DFT results

r²SCAN predicts that Ba8O18Pt4Sc3 (space group Pm-3m) has a bulk elastic modulus of 114 GPa.
r2SCAN+U gives Li2FeSiO4 (space group Pmn21) a bulk elastic modulus of 98 GPa.
r²SCAN predicts that Cu2NiPt3 (space group P4/mmm) has a bulk elastic modulus of 219 GPa.
r²SCAN gives Al4C3OTi8 (space group P-3m1) a bulk elastic modulus of 151 GPa.
r²SCAN gives AlCuPdZn (space group F-43m) a bulk elastic modulus of 151 GPa.
PBEsol gives HfS6V3 (space group R-3) a bulk elastic modulus of 61 GPa.
r²SCAN gives Fe5NbZr4 (space group P4/mmm) a bulk elastic modulus of 141 GPa.
r²SCAN gives Al2BaGe2O8 feldspar a bulk elastic modulus of 80 GPa.